compound	symmetry	method	shear modulus [GPa]	Young's modulus [GPa]	Poisson ratio	density [g/cm³]	hydrostatic bulk modulus [GPa]	universal anisotropy index
Sr2Pd3AlSi4	P-4m2	r2SCAN	45.7	119	0.30	5.64	98.9	0.36